With HISS, we obtain for TaNbS4 in I41md (remark: doubtful: the cells may differ in a second way, such as a distortion that only some of them made, so their differences needn't come from the stated change) a unit cell volume of 489.1 Å³ and a number of formula units Z of 4. Calculations on Zr3CoZn in P4mm with DFT-r2SCAN yield a unit cell volume of 373.8 Å³ and a number of formula units Z of 4. Calculations on ScAsO3 in R3c with DFT-r2SCAN yield a unit cell volume (hexagonal axes, Z = 6) of 374.4 Å³. Calculations on YScGa2O6 in P21/c with DFT-PBEsol yield a unit cell volume of 232.6 Å³ and a number of atoms in the cell of 20. With r2SCAN+rVV10, we obtain for NaNbO3 (sodium niobium oxide) in Pmc21 a unit cell volume of 234.4 Å³ and a number of atoms in the cell of 20. Calculations on P2S3 (diphosphorus trisulfide) in P21/m with r2SCAN+D3(BJ) yield a unit cell volume (Z = 2) of 200.5 Å³ and a volume per atom of 20.05 Å³. With DFT-PBEsol, we obtain for PbGe in F-43m a unit cell volume of 252.6 Å³ and a number of atoms in the cell of 8. Calculations on NiTeO3·H2O in Ama2 with r2SCAN+U yield a unit cell volume (Z = 4) of 381.4 Å³. Calculations on MgAl2B2O7 in R32 with DFT-PBEsol yield a unit cell volume (hexagonal axes, Z = 3) of 426.9 Å³ and a volume per atom of 11.86 Å³. With MACE-MPA-0 (machine-learned potential), we obtain for MgBiAsO4 in Cm a unit cell volume of 212.1 Å³ and a number of formula units Z of 2. With PET-OMat-S (machine-learned potential), we obtain for Ge4STe3 in C2/m a unit cell volume of 404.5 Å³ and a number of formula units Z of 2. Calculations on Nb2Au3 in I4/mmm with DFT-r2SCAN yield a unit cell volume (Z = 2) of 174.5 Å³. Calculations on NaBaBO3 in C2/m with r2SCAN+rVV10 yield a unit cell volume (24 atoms) of 318.2 Å³ and a volume per atom of 13.26 Å³. With r2SCAN+rVV10, we obtain for TiTaFePt in F-43m a unit cell volume of 242.9 Å³ and a number of formula units Z of 4. With PBE+D3(BJ), we obtain for BiSbTe3 in R3m a unit cell volume (hexagonal axes) of 484.9 Å³, a number of formula units Z of 3 and a volume per atom of 32.33 Å³. With GAM, we obtain for CsPN2 in Fd-3m a unit cell volume (32 atoms) of 450.4 Å³. Calculations on In2CoNiSn2 in R3m with DFT (LDA) yield a unit cell volume (hexagonal axes, 18 atoms) of 335.5 Å³. With r2SCAN+rVV10, we obtain for ThTe5 in P4/mcc a unit cell volume (Z = 2) of 427.1 Å³. Calculations on Nb6Si2BC in C2/m with DFT-r2SCAN yield a unit cell volume of 292.8 Å³, a number of formula units Z of 2 and a volume per atom of 14.64 Å³. With PET-OMat-S (machine-learned potential), we obtain for Pt2CoCu4 in C2/m a unit cell volume (14 atoms) of 182.7 Å³ and a volume per atom of 13.05 Å³. With DFT-r2SCAN, we obtain for IrSbAs in P21/c a unit cell volume (Z = 4) of 240.0 Å³. With r2SCAN+D3(BJ), we obtain for C18H4F4N4S4 in P-1 a unit cell volume of 407.8 Å³, a number of formula units Z of 1 and a volume per atom of 11.99 Å³. With DFT (LDA), we obtain for B1 yttrium arsenide a unit cell volume of 184.9 Å³, a number of atoms in the cell of 8 and a volume per atom of 23.11 Å³. Calculations on Ta4C3 in P4122 with DFT-r2SCAN yield a unit cell volume (Z = 4) of 347.8 Å³ and a volume per atom of 12.42 Å³.